We ran r2SCAN with spin–orbit coupling on conduction-band electrons in cubic ZrSrO3 and found that its Seebeck coefficient at 600 K and a carrier concentration of 1e+18 cm⁻³ is -629 μV K⁻¹, its Seebeck coefficient at 600 K and a carrier concentration of 1e+19 cm⁻³ is -432 μV K⁻¹, its Seebeck coefficient at 600 K and a carrier concentration of 1e+20 cm⁻³ is -242 μV K⁻¹ and its Seebeck coefficient at 600 K and a carrier concentration of 1e+21 cm⁻³ is -93 μV K⁻¹.

When conduction-band electrons in trigonal Cu2SmLiP2 (P-3m1) is calculated with HSE06 hybrid DFT, the Seebeck coefficient at 600 K and a carrier concentration of 1e+18 cm⁻³ is -14 μV K⁻¹, the Seebeck coefficient at 600 K and a carrier concentration of 1e+19 cm⁻³ is -14 μV K⁻¹, the Seebeck coefficient at 600 K and a carrier concentration of 1e+20 cm⁻³ is -18 μV K⁻¹ and the Seebeck coefficient at 600 K and a carrier concentration of 1e+21 cm⁻³ is -28 μV K⁻¹.

We ran r2SCAN with spin–orbit coupling on conduction-band electrons in rhombohedral Lu2C3N6 (R-3c) and found that its Seebeck coefficient at 600 K and a carrier concentration of 1e+18 cm⁻³ is -776 μV K⁻¹, its Seebeck coefficient at 600 K and a carrier concentration of 1e+19 cm⁻³ is -578 μV K⁻¹, its Seebeck coefficient at 600 K and a carrier concentration of 1e+20 cm⁻³ is -380 μV K⁻¹ and its Seebeck coefficient at 600 K and a carrier concentration of 1e+21 cm⁻³ is -184 μV K⁻¹.

We ran r2SCAN with spin–orbit coupling on conduction-band electrons in monoclinic C4H6ClCuN10 (P2/c) (remark: The undoped crystal's own electrons and holes change the coefficient by 10 μV/K or more up to 10¹⁸ per cm³ at 300 K, up to 10²⁰ at 600 K and up to 10²¹ at 900 K, and the second set's often at heavier doping and lower temperature too. Those values, of which some even have their sign reversed, hang on the gap, and on giving electrons and holes the same relaxation time. r2SCAN usually makes a gap too narrow. HSE06 gives these bands a gap of 1.34 eV; The electrons are so heavy that they may hop rather than move in bands, which the calculation assumes) and found that its Seebeck coefficient at 600 K and a carrier concentration of 1e+18 cm⁻³ is 216 μV K⁻¹, its Seebeck coefficient at 600 K and a carrier concentration of 1e+19 cm⁻³ is 137 μV K⁻¹, its Seebeck coefficient at 600 K and a carrier concentration of 1e+20 cm⁻³ is -254 μV K⁻¹ and its Seebeck coefficient at 600 K and a carrier concentration of 1e+21 cm⁻³ is -140 μV K⁻¹.

When conduction-band electrons in rhombohedral BaSrSe2O8 (R-3) is calculated with HSE06 with spin–orbit coupling, the Seebeck coefficient at 600 K and a carrier concentration of 1e+18 cm⁻³ is -498 μV K⁻¹, the Seebeck coefficient at 600 K and a carrier concentration of 1e+19 cm⁻³ is -303 μV K⁻¹ and the Seebeck coefficient at 600 K and a carrier concentration of 1e+20 cm⁻³ is -128 μV K⁻¹.

We ran r2SCAN with spin–orbit coupling on hole transport in rhombohedral KZn2BO3Br2 (R32) and found that its Seebeck coefficient at 600 K and a carrier concentration of 1e+18 cm⁻³ is 739 μV K⁻¹, its Seebeck coefficient at 600 K and a carrier concentration of 1e+19 cm⁻³ is 540 μV K⁻¹, its Seebeck coefficient at 600 K and a carrier concentration of 1e+20 cm⁻³ is 342 μV K⁻¹ and its Seebeck coefficient at 600 K and a carrier concentration of 1e+21 cm⁻³ is 147 μV K⁻¹.

We ran r2SCAN with spin–orbit coupling on hole transport in triclinic Rb2Mg(H2P2O7)2·2H2O (P-1) (remark: The holes are so heavy that they may hop rather than move in bands, which the calculation assumes) and found that its Seebeck coefficient at 600 K and a carrier concentration of 1e+18 cm⁻³ is 818 μV K⁻¹, its Seebeck coefficient at 600 K and a carrier concentration of 1e+19 cm⁻³ is 619 μV K⁻¹, its Seebeck coefficient at 600 K and a carrier concentration of 1e+20 cm⁻³ is 421 μV K⁻¹ and its Seebeck coefficient at 600 K and a carrier concentration of 1e+21 cm⁻³ is 220 μV K⁻¹.

We ran r2SCAN with spin–orbit coupling on conduction-band electrons in antifluorite K2S and found that its Seebeck coefficient at 600 K and a carrier concentration of 1e+18 cm⁻³ is -458 μV K⁻¹, its Seebeck coefficient at 600 K and a carrier concentration of 1e+19 cm⁻³ is -264 μV K⁻¹ and its Seebeck coefficient at 600 K and a carrier concentration of 1e+20 cm⁻³ is -100 μV K⁻¹.

We ran r2SCAN with spin–orbit coupling on electrons in BiRhSe (P213) (remark: The undoped crystal's own electrons and holes change the coefficient by 10 μV/K or more up to 10¹⁸ per cm³ at 300 K, up to 10²⁰ at 600 K and up to 10²⁰ at 900 K, and the second set's often at heavier doping and lower temperature too. Those values, of which some even have their sign reversed, hang on the gap, and on giving electrons and holes the same relaxation time. r2SCAN usually makes a gap too narrow. HSE06 gives these bands a gap of 0.54 eV) and found that its Seebeck coefficient at 600 K and a carrier concentration of 1e+18 cm⁻³ is 89 μV K⁻¹, its Seebeck coefficient at 600 K and a carrier concentration of 1e+19 cm⁻³ is -99 μV K⁻¹, its Seebeck coefficient at 600 K and a carrier concentration of 1e+20 cm⁻³ is -313 μV K⁻¹ and its Seebeck coefficient at 600 K and a carrier concentration of 1e+21 cm⁻³ is -146 μV K⁻¹.

We ran r2SCAN with spin–orbit coupling on hole transport in rhombohedral Al10MgO16 (R3m) (remark: The holes are so heavy that they may hop rather than move in bands, which the calculation assumes) and found that its Seebeck coefficient at 600 K and a carrier concentration of 1e+18 cm⁻³ is 784 μV K⁻¹, its Seebeck coefficient at 600 K and a carrier concentration of 1e+19 cm⁻³ is 585 μV K⁻¹, its Seebeck coefficient at 600 K and a carrier concentration of 1e+20 cm⁻³ is 386 μV K⁻¹ and its Seebeck coefficient at 600 K and a carrier concentration of 1e+21 cm⁻³ is 185 μV K⁻¹.

We ran HSE06 with spin–orbit coupling on hole transport in rhombohedral CaSrS2 (R-3m) and found that its Seebeck coefficient at 600 K and a carrier concentration of 1e+18 cm⁻³ is 641 μV K⁻¹, its Seebeck coefficient at 600 K and a carrier concentration of 1e+19 cm⁻³ is 444 μV K⁻¹, its Seebeck coefficient at 600 K and a carrier concentration of 1e+20 cm⁻³ is 256 μV K⁻¹ and its Seebeck coefficient at 600 K and a carrier concentration of 1e+21 cm⁻³ is 111 μV K⁻¹.

We ran HSE06 with spin–orbit coupling on hole transport in orthorhombic Au7Rb3 (Cmmm) and found that its Seebeck coefficient at 600 K and a carrier concentration of 1e+18 cm⁻³ is -2 μV K⁻¹, its Seebeck coefficient at 600 K and a carrier concentration of 1e+19 cm⁻³ is -2 μV K⁻¹, its Seebeck coefficient at 600 K and a carrier concentration of 1e+20 cm⁻³ is -3 μV K⁻¹ and its Seebeck coefficient at 600 K and a carrier concentration of 1e+21 cm⁻³ is -1 μV K⁻¹.

We ran HSE06 with spin–orbit coupling on hole transport in cubic ZrFeTe (F-43m) and found that its Seebeck coefficient at 600 K and a carrier concentration of 1e+18 cm⁻³ is 751 μV K⁻¹, its Seebeck coefficient at 600 K and a carrier concentration of 1e+19 cm⁻³ is 553 μV K⁻¹, its Seebeck coefficient at 600 K and a carrier concentration of 1e+20 cm⁻³ is 356 μV K⁻¹ and its Seebeck coefficient at 600 K and a carrier concentration of 1e+21 cm⁻³ is 171 μV K⁻¹.

When conduction-band electrons in orthorhombic VBiSr2O6 (Cmc21) is calculated with r2SCAN with spin–orbit coupling, the Seebeck coefficient at 600 K and a carrier concentration of 1e+18 cm⁻³ is -678 μV K⁻¹, the Seebeck coefficient at 600 K and a carrier concentration of 1e+19 cm⁻³ is -480 μV K⁻¹, the Seebeck coefficient at 600 K and a carrier concentration of 1e+20 cm⁻³ is -282 μV K⁻¹ and the Seebeck coefficient at 600 K and a carrier concentration of 1e+21 cm⁻³ is -91 μV K⁻¹.

We ran HSE06 with spin–orbit coupling on holes in Ca2BN2F (Pnma) and found that its Seebeck coefficient at 600 K and a carrier concentration of 1e+18 cm⁻³ is 611 μV K⁻¹, its Seebeck coefficient at 600 K and a carrier concentration of 1e+19 cm⁻³ is 413 μV K⁻¹, its Seebeck coefficient at 600 K and a carrier concentration of 1e+20 cm⁻³ is 221 μV K⁻¹ and its Seebeck coefficient at 600 K and a carrier concentration of 1e+21 cm⁻³ is 64 μV K⁻¹.

We ran HSE06 with spin–orbit coupling on hole transport in pyrochlore Ti2La2O7 (Fd-3m) and found that its Seebeck coefficient at 600 K and a carrier concentration of 1e+18 cm⁻³ is 756 μV K⁻¹, its Seebeck coefficient at 600 K and a carrier concentration of 1e+19 cm⁻³ is 558 μV K⁻¹, its Seebeck coefficient at 600 K and a carrier concentration of 1e+20 cm⁻³ is 363 μV K⁻¹ and its Seebeck coefficient at 600 K and a carrier concentration of 1e+21 cm⁻³ is 181 μV K⁻¹.

When conduction-band electrons in tetragonal Cu2SrO2 (I41/amd) is calculated with r2SCAN with spin–orbit coupling, the Seebeck coefficient at 600 K and a carrier concentration of 1e+18 cm⁻³ is -609 μV K⁻¹, the Seebeck coefficient at 600 K and a carrier concentration of 1e+19 cm⁻³ is -415 μV K⁻¹, the Seebeck coefficient at 600 K and a carrier concentration of 1e+20 cm⁻³ is -243 μV K⁻¹ and the Seebeck coefficient at 600 K and a carrier concentration of 1e+21 cm⁻³ is -94 μV K⁻¹.

When hole transport in rhombohedral Ag6TeO6 (R-3) is calculated with HSE06 with spin–orbit coupling, the Seebeck coefficient at 600 K and a carrier concentration of 1e+18 cm⁻³ is 772 μV K⁻¹, the Seebeck coefficient at 600 K and a carrier concentration of 1e+19 cm⁻³ is 574 μV K⁻¹, the Seebeck coefficient at 600 K and a carrier concentration of 1e+20 cm⁻³ is 376 μV K⁻¹ and the Seebeck coefficient at 600 K and a carrier concentration of 1e+21 cm⁻³ is 177 μV K⁻¹.

We ran HSE06 with spin–orbit coupling on conduction-band electrons in orthorhombic ZnHgSe2 (Pmn21) and found that its Seebeck coefficient at 600 K and a carrier concentration of 1e+18 cm⁻³ is -269 μV K⁻¹ and its Seebeck coefficient at 600 K and a carrier concentration of 1e+19 cm⁻³ is -111 μV K⁻¹.

When holes in Ba2BiSbO6 (Fm-3m) is calculated with r2SCAN with spin–orbit coupling, the Seebeck coefficient at 600 K and a carrier concentration of 1e+18 cm⁻³ is 695 μV K⁻¹, the Seebeck coefficient at 600 K and a carrier concentration of 1e+19 cm⁻³ is 497 μV K⁻¹, the Seebeck coefficient at 600 K and a carrier concentration of 1e+20 cm⁻³ is 300 μV K⁻¹ and the Seebeck coefficient at 600 K and a carrier concentration of 1e+21 cm⁻³ is 109 μV K⁻¹.

We ran HSE06 with spin–orbit coupling on holes in SrCuInS3 (P21/m) and found that its Seebeck coefficient at 600 K and a carrier concentration of 1e+18 cm⁻³ is 675 μV K⁻¹, its Seebeck coefficient at 600 K and a carrier concentration of 1e+19 cm⁻³ is 476 μV K⁻¹, its Seebeck coefficient at 600 K and a carrier concentration of 1e+20 cm⁻³ is 276 μV K⁻¹ and its Seebeck coefficient at 600 K and a carrier concentration of 1e+21 cm⁻³ is 60 μV K⁻¹.

When hole transport in rhombohedral GeP2S6 (R3) is calculated with HSE06 with spin–orbit coupling, the Seebeck coefficient at 600 K and a carrier concentration of 1e+18 cm⁻³ is 798 μV K⁻¹, the Seebeck coefficient at 600 K and a carrier concentration of 1e+19 cm⁻³ is 599 μV K⁻¹, the Seebeck coefficient at 600 K and a carrier concentration of 1e+20 cm⁻³ is 401 μV K⁻¹ and the Seebeck coefficient at 600 K and a carrier concentration of 1e+21 cm⁻³ is 201 μV K⁻¹.

When hole transport in trigonal Ti2HfBa3O9 (P-3m1) is calculated with r2SCAN with spin–orbit coupling, the Seebeck coefficient at 600 K and a carrier concentration of 1e+18 cm⁻³ is 815 μV K⁻¹, the Seebeck coefficient at 600 K and a carrier concentration of 1e+19 cm⁻³ is 617 μV K⁻¹, the Seebeck coefficient at 600 K and a carrier concentration of 1e+20 cm⁻³ is 419 μV K⁻¹ and the Seebeck coefficient at 600 K and a carrier concentration of 1e+21 cm⁻³ is 222 μV K⁻¹.

We ran r2SCAN with spin–orbit coupling on hole transport in Ruddlesden-Popper Al2Sm2SrO7 and found that its Seebeck coefficient at 600 K and a carrier concentration of 1e+18 cm⁻³ is 736 μV K⁻¹, its Seebeck coefficient at 600 K and a carrier concentration of 1e+19 cm⁻³ is 538 μV K⁻¹, its Seebeck coefficient at 600 K and a carrier concentration of 1e+20 cm⁻³ is 342 μV K⁻¹ and its Seebeck coefficient at 600 K and a carrier concentration of 1e+21 cm⁻³ is 171 μV K⁻¹.

When conduction-band electrons in rhombohedral Ni9Ti2Zr (R-3m) is calculated with r2SCAN with spin–orbit coupling (remark: The undoped crystal's own electrons and holes change the coefficient by 10 μV/K or more up to 10²¹ per cm³ at 300 K, up to 10²¹ at 600 K and up to 10²¹ at 900 K, and the second set's often at heavier doping and lower temperature too. Those values, of which some even have their sign reversed, hang on the overlap, and on giving electrons and holes the same relaxation time. HSE06 gives these bands no gap), the Seebeck coefficient at 600 K and a carrier concentration of 1e+18 cm⁻³ is -5 μV K⁻¹, the Seebeck coefficient at 600 K and a carrier concentration of 1e+19 cm⁻³ is -5 μV K⁻¹, the Seebeck coefficient at 600 K and a carrier concentration of 1e+20 cm⁻³ is -6 μV K⁻¹ and the Seebeck coefficient at 600 K and a carrier concentration of 1e+21 cm⁻³ is -12 μV K⁻¹.

We ran HSE06 with spin–orbit coupling on electrons in YbIn2Se4 (Cccm) and found that its Seebeck coefficient at 600 K and a carrier concentration of 1e+18 cm⁻³ is -615 μV K⁻¹, its Seebeck coefficient at 600 K and a carrier concentration of 1e+19 cm⁻³ is -423 μV K⁻¹, its Seebeck coefficient at 600 K and a carrier concentration of 1e+20 cm⁻³ is -231 μV K⁻¹ and its Seebeck coefficient at 600 K and a carrier concentration of 1e+21 cm⁻³ is -66 μV K⁻¹.

When holes in CsHSO4 (P21/c) is calculated with r2SCAN with spin–orbit coupling (remark: The holes are so heavy that they may hop rather than move in bands, which the calculation assumes), the Seebeck coefficient at 600 K and a carrier concentration of 1e+18 cm⁻³ is 846 μV K⁻¹, the Seebeck coefficient at 600 K and a carrier concentration of 1e+19 cm⁻³ is 648 μV K⁻¹, the Seebeck coefficient at 600 K and a carrier concentration of 1e+20 cm⁻³ is 449 μV K⁻¹ and the Seebeck coefficient at 600 K and a carrier concentration of 1e+21 cm⁻³ is 250 μV K⁻¹.

We ran r2SCAN with spin–orbit coupling on conduction-band electrons in monoclinic YO2H and found that its Seebeck coefficient at 600 K and a carrier concentration of 1e+18 cm⁻³ is -502 μV K⁻¹, its Seebeck coefficient at 600 K and a carrier concentration of 1e+19 cm⁻³ is -307 μV K⁻¹, its Seebeck coefficient at 600 K and a carrier concentration of 1e+20 cm⁻³ is -137 μV K⁻¹ and its Seebeck coefficient at 600 K and a carrier concentration of 1e+21 cm⁻³ is -96 μV K⁻¹.

We ran r2SCAN with spin–orbit coupling on hole transport in monoclinic Ca2N2F (C2/c) (remark: The undoped crystal's own electrons and holes change the coefficient by 10 μV/K or more up to 10²¹ per cm³ at 300 K, up to 10²¹ at 600 K and up to 10²¹ at 900 K, and the second set's often at heavier doping and lower temperature too. Those values, of which some even have their sign reversed, hang on the overlap, and on giving electrons and holes the same relaxation time. r2SCAN can close a real gap. HSE06 gives these bands no gap) and found that its Seebeck coefficient at 600 K and a carrier concentration of 1e+18 cm⁻³ is -2 μV K⁻¹, its Seebeck coefficient at 600 K and a carrier concentration of 1e+19 cm⁻³ is -2 μV K⁻¹, its Seebeck coefficient at 600 K and a carrier concentration of 1e+20 cm⁻³ is -2 μV K⁻¹ and its Seebeck coefficient at 600 K and a carrier concentration of 1e+21 cm⁻³ is -8 μV K⁻¹.

When hole transport in beta-Ag2Te is calculated with r2SCAN with spin–orbit coupling (remark: The undoped crystal's own electrons and holes change the coefficient by 10 μV/K or more up to 10²⁰ per cm³ at 300 K, up to 10²⁰ at 600 K and up to 10²⁰ at 900 K, and the second set's often at heavier doping and lower temperature too. Those values hang on the overlap, and on giving electrons and holes the same relaxation time. r2SCAN can close a real gap. HSE06 gives these bands a gap of 0.03 eV), the Seebeck coefficient at 600 K and a carrier concentration of 1e+18 cm⁻³ is 6 μV K⁻¹, the Seebeck coefficient at 600 K and a carrier concentration of 1e+19 cm⁻³ is 25 μV K⁻¹, the Seebeck coefficient at 600 K and a carrier concentration of 1e+20 cm⁻³ is 142 μV K⁻¹ and the Seebeck coefficient at 600 K and a carrier concentration of 1e+21 cm⁻³ is 104 μV K⁻¹.

When conduction-band electrons in cubic Ga7Pt3 (Im-3m) is calculated with HSE06 with spin–orbit coupling, the Seebeck coefficient at 600 K and a carrier concentration of 1e+18 cm⁻³ is -1 μV K⁻¹, the Seebeck coefficient at 600 K and a carrier concentration of 1e+19 cm⁻³ is -1 μV K⁻¹, the Seebeck coefficient at 600 K and a carrier concentration of 1e+20 cm⁻³ is -1 μV K⁻¹ and the Seebeck coefficient at 600 K and a carrier concentration of 1e+21 cm⁻³ is 2 μV K⁻¹.

We ran r2SCAN with spin–orbit coupling on conduction-band electrons in triclinic AgBaF5 (P-1) (remark: The undoped crystal's own electrons and holes change the coefficient by 10 μV/K or more up to 10¹⁹ per cm³ at 900 K, and the second set's often at heavier doping and lower temperature too. Those values hang on the gap, and on giving electrons and holes the same relaxation time. r2SCAN usually makes a gap too narrow. HSE06 gives these bands a gap of 2.98 eV; The electrons are so heavy that they may hop rather than move in bands, which the calculation assumes) and found that its Seebeck coefficient at 600 K and a carrier concentration of 1e+18 cm⁻³ is -825 μV K⁻¹, its Seebeck coefficient at 600 K and a carrier concentration of 1e+19 cm⁻³ is -626 μV K⁻¹, its Seebeck coefficient at 600 K and a carrier concentration of 1e+20 cm⁻³ is -428 μV K⁻¹ and its Seebeck coefficient at 600 K and a carrier concentration of 1e+21 cm⁻³ is -227 μV K⁻¹.